DFT results

ZnO(0001) with a ZrW2 overlayer | r²SCAN | areal energy density of the interface -4.06 J m⁻²